compound  symmetry  method  result
Ca2CrNb2O8  P-1  r²SCAN+U  unit cell volume 328.6 Å³; number of atoms in the cell 26; volume per atom 12.64 Å³
cubic Ti3ScN4  Pm-3m  GFN1-xTB (tight binding)  unit cell volume 74.41 Å³; number of formula units Z 1
orthorhombic AgAu  Pmma  CHGNet 0.3.0 (machine-learned potential)  unit cell volume (Z = 2) 72.06 Å³; volume per atom 18.01 Å³
triclinic AuHO  P-1  rev-vdW-DF2  unit cell volume (Z = 2) 86.14 Å³
elpasolite LaLiCs2I6  -  LDA  unit cell volume 1640 Å³; number of atoms in the cell 40
monoclinic MnTm4S7  Cm  PBE  unit cell volume 510.5 Å³; number of atoms in the cell 24
monoclinic In2ScYN4  P2/m  MACE-MPA-0 (machine-learned potential)  unit cell volume (Z = 1) 104.6 Å³
In4AlP5  Imm2  PBE  unit cell volume 502.8 Å³; number of formula units Z 2; volume per atom 25.14 Å³